DFT results

rhombohedral CaLuSe2 (R-3m); r²SCAN; average volume per atom: 23.7 Å3/atom
cubic FeSi31 (I-43m); r²SCAN; average volume per atom: 20.0 Å3/atom
rhombohedral GeBiSbTe4 (R3m), sheet, N = 2 layers; r2SCAN+rVV10 (remark: doubtful: it includes the strain energy of another functional's geometry); energy of cleavage: 0.31 J/m2
triclinic Cs3Zn4Sb5O18 (P-1); HSE; calculated E_gap: 3.71 eV
orthorhombic LiZnIn (Pmma); r2SCAN, for the best-conducting or the mean polarisation; energy of the first plasmon for the polarisation of highest conductivity or averaged over polarisations: 11.81 eV
rhombohedral La4Th (R-3m); PBEsol with the coupling to phonons; γ: 35.16 mJ/(mol K²)
tetragonal GeO2, 3 GPa; HSE06@PBE; calculated E_gap: 3.57 eV; vs measured: GeO2 (rutile, P42/mnm) at ambient pressure: band gap = 4.68 eV
rhombohedral Ni2(BO3)(NO3) (R32); a test of r2SCAN+U's magnetic order (no splitting calculated); HSE06 mean altermagnetic band splitting: 0.000 eV
vacancy-ordered double perovskite Rb2PdBr6 (Fm-3m); GGA-PBEsol; Poisson's ratio νH in the Hill approximation: 0.286; polycrystalline longitudinal sound velocity: 2.273 km/s; isotropic aggregate VS: 1.245 km/s; θD from elastic constants: 132.2 K
ZnO (F-43m), at 15 GPa; WC; hole effective mass mh* harmonically averaged over directions: 0.378 mₑ; vs measured: ZnO (wurtzite, P63mc) at ambient pressure: hole mass = 0.59 m_e (single value)
monoclinic CsCrF3 (C2/c); r2SCAN+U+rVV10; average volume per atom: 18.6 Å3/atom
tetragonal SrSbI (P4/nmm); r2SCAN+rVV10, for the best-conducting or the mean polarisation; energy of the first plasmon for the polarisation of highest conductivity or averaged over polarisations: 2.48 eV
tetragonal HfSnC2 (P-4m2); AM05; calculated minimum direct band gap: 0.887 eV
WS2, doped with 10^20.7 cm⁻³ Nb, grown at 1000 °C with anion share 0.9; VASP (PBEsol with hybrid band edges); log₁₀ of the free-hole density nh in cm⁻³: 20.70; chemical-potential supersaturation: 0.147 eV
NbRuNiAl (P4mm); GGA-PBEsol; wavenumber of the lowest-lying optical phonon at the Brillouin zone centre (negative if imaginary): 145.0 cm-1
orthorhombic Si2As2H (Pbam); HSE; calculated smallest direct band-gap energy Eg,dir: 2.30 eV
rhombohedral VAl2B4 (R-3m); r²SCAN; heat of formation: -0.27 eV atom⁻¹
trigonal KLi5Nb6O12 (P-3m1); r²SCAN; magnetic moment per atom: 0.00 μB per atom
TiGeO4 (I-4); r²SCAN; heat of formation: -2.46 eV atom⁻¹
L12 ScGa3; GGA-PBE; wavenumber of the lowest-lying optical phonon at the Brillouin zone centre (negative if imaginary): 128.1 cm-1
orthorhombic TlBiSnS4 (Pmma); HSE; calculated smallest direct band-gap energy Eg,dir: 1.60 eV
calcite-type InBO3 (R-3c); r2SCAN+rVV10; crystallographic density Dx: 5.54 g/cm³; energy above the lowest-energy combination of other phases: -93 meV per atom; E_coh: 5.84 eV atom⁻¹
monoclinic Hg2(SO3)(SO4) (Pm); r²SCAN; heat of formation: -1.01 eV atom⁻¹
rhombohedral NaSnCl3 (R3c); r2SCAN+rVV10; calculated smallest direct band-gap energy Eg,dir: 3.85 eV